Simulation summary

Task: estimate the r2SCAN result for Mg₃WPd₁₂ in P4/mmm.
Answer: smallest palladium–palladium separation d_min 2.71 Å, first-neighbor distance r(W–Pd) 2.71 Å and first-neighbor distance r(Mg–Pd) 2.75 Å

Task: estimate the r2SCAN result for a neutral vacant germanium site in perovskite zinc metagermanate in Pnma (germanium chemical potential at its upper limit).
Answer: formation enthalpy 9.63 eV

Task: estimate the r2SCAN result for NiCu₂Sn₄ in C2/m.
Answer: cell length a 12.38 Å, unit-cell edge length b 4.142 Å, unit-cell parameter c 5.364 Å, density 8.275 g cm⁻³, mean nearest-neighbour distance 2.587 Å and interaxial angle β in the conventional cell 105.4 deg

Q: What does r2SCAN give for barium gadolinium fluoride (BaGdF₅) in C2/c?
A: The Gd atomic magnetic moment μ(Gd) is 6.87 μB.

Task: estimate the derived from AMSET without the carriers' screening of phonons (r²SCAN's bands fitted to HSE06's, with spin-orbit coupling), and from the phonons' Boltzmann equation (r²SCAN) result for Cu₂MgSiSe₂S₂ in Pmn2₁ (temperature: 600, bands: hse06, carriers: holes, doping: 19).
Answer: maximum p-type thermoelectric figure of merit at 600 K (κ_L scaled from 300 K) 0.314

Q: What does r²SCAN+rVV10 give for Rb₂IrBr₂Cl₄ in I4/mmm?
A: The mean Bader effective charge Q_B of Rb is 0.87 e, the mean Bader effective charge Q_B of Ir is 1.09 e, the mean Bader effective charge Q_B of Br is -0.37 e and the mean Bader effective charge Q_B of Cl is -0.52 e.

Q: What does r²SCAN+rVV10 with HSE06 band edges give for the Si(110) [Fd3̄m]/AlInP₂(112) [P4̄m2] [zincblende (110)] heterointerface, fit 2 (remark: not checked against measurements)?
A: The valence-band offset (film minus the substrate) is 0.40 eV and the conduction-band offset (film minus the substrate) is -0.67 eV.

Task: estimate the PBEsol result for Bi₄In₈Ga₄O₂₁ in Cm (wavelength: 633, thickness: 10).
Answer: minimum principal-axis plasma energy ħω_p,min 0.17 eV, ratio of the second-largest to the largest principal plasma energy 1, width of the transparency window above the lowest plasmon 0.19 eV, power reflection coefficient at 633 nm 11 %, plasmonic quality factor −ε_1/ε_2 at 633 nm 0.00 and lightness index L* 51

Task: estimate the r2SCAN result for Mn substituting for Nb in A15 Nb3Si in Pm-3n (1 in 24).
Answer: cell length a 5.073 Å, average bond length at the dopant site (14 nearest neighbors) 2.915 Å and volumetric strain based on volume per atom -1.479 %

Q: What does MACE-MPA-0 (machine-learned potential) give for RhCu₅Ir₃ in Imm2?
A: The B_0 is 196 GPa.

Task: estimate the r2SCAN result for Hf₅Al₂C₃ in R3̄m.
Answer: B_0 156 GPa

Q: What does r2SCAN give for Y₄Mg₃Pt in P4/mmm?
A: The ΔE_f is -0.41 eV atom⁻¹.

Task: estimate the r2SCAN result for HfAg₃ in Pmmn.
Answer: density 11.63 g cm⁻³, energy relative to competing phases 82 meV atom⁻¹, cohesive energy 3.72 eV atom⁻¹ and DOS at E_F 0.51 per eV per atom

Task: estimate the r²SCAN+rVV10 result for ScCoAl₅ in P4/mmm.
Answer: average DOS within approximately ±0.2 eV of the Fermi level 0.297 states/eV per atom

Q: What does r²SCAN+rVV10, against HSE06's band edges give for a substitutional copper impurity at the cadmium site in ordered CdSe₀.₇₅S₀.₂₅ in Pmn2₁?
A: The acceptor ionization energy is 1.13 eV, the ionization energy of the deepest defect level, measured from the nearer band edge is 0.59 eV, the defect emission peak energy is 0.39 eV and the classical carrier capture barrier ΔE_b is 0.19 eV.

Task: estimate the r2SCAN result for Sr2CeBiO6 in P21/c.
Answer: Sr 4d PDOS at E_F (states/eV/Sr atom) 0.023, Ce 5d PDOS at E_F (states/eV/Ce atom) 0.13, Ce 4f PDOS at E_F (states/eV/Ce atom) 0.88, Bi 6s PDOS at E_F (states/eV/Bi atom) 0.86, Bi 6p PDOS at E_F (states/eV/Bi atom) 0.005 and O 2p PDOS at E_F (states/eV/O atom) 0.33

Task: estimate the r²SCAN+rVV10 result for Sb(0001) [R3̄m] deposited on SiGe(110) [F4̄3m].
Answer: closest atomic contact across the interface 2.61 Å and interface dipole potential step ΔV -0.38 eV

Q: What does r2SCAN give for Y₂ScMg₈ in C2/m?
A: The ε_2 at 0.5 eV excluding the intraband (Drude) term is 86, the ε_2 at 0.75 eV excluding the intraband (Drude) term is 67, the ε_2 at 1 eV excluding the intraband (Drude) term is 49, the ε_2 at 1.25 eV excluding the intraband (Drude) term is 34, the ε_2 at 1.5 eV excluding the intraband (Drude) term is 27 and the ε_2 at 2 eV excluding the intraband (Drude) term is 17.

Q: What does r²SCAN+rVV10 give for MgIn₂Se₂S₂ in R3̄m?
A: The number of electrons in occupied 5s states per In atom is 1.0, the In 5s-band center vs. VBM (occupied states) is -5.97 eV, the number of electrons in occupied 5p states per In atom is 1.6, the number of electrons in occupied 4p states per Se atom is 4.5, the Se 4p-band center vs. VBM (occupied states) is -2.33 eV and the number of electrons in occupied 3p states per S atom is 5.1.

Q: What does HSE06+D3(BJ) give for ordered SnPtS₃Te₀.₅Se₀.₅ in Cm?
A: The volume is 20.9 Å^3/atom.

Task: estimate the r²SCAN+rVV10 result for ordered Mg₀.₅Hg₀.₅Se₀.₂₅Te₀.₇₅ in P4̄m2.
Answer: volume 32.6 Å^3/atom

Task: estimate the r2SCAN result for pyrite-type rhodium diselenide.
Answer: net spin moment 0.00 μB/atom

Q: What does r²SCAN+U give for CoMnAlO₄ in P4₁22 (for T = 300 K)?
A: The phonon thermal conductivity is 16 W/(m K), the monoisotopic lattice thermal conductivity is 16 W/(m K), the lattice thermal conductivity at a grain size of 100 nm is 8.3 W/(m K), the phonon thermal diffusivity is 5.3 mm²/s, the isochoric volumetric heat capacity is 2.98 MJ/(m³ K) and the C_v-weighted anharmonic phonon linewidth as % of frequency is 1.4.

Task: estimate the r2SCAN result for Zn2GeSiP4 in I-4 (at 600 K).
Answer: phonon thermal conductivity 14 W/(m K), monoisotopic lattice thermal conductivity 14 W/(m K), lattice thermal conductivity at a grain size of 100 nm 4.9 W/(m K), phonon thermal diffusivity 6.7 mm²/s, isochoric volumetric heat capacity 2.05 MJ/(m³ K) and C_v-weighted anharmonic phonon linewidth as % of frequency 1.7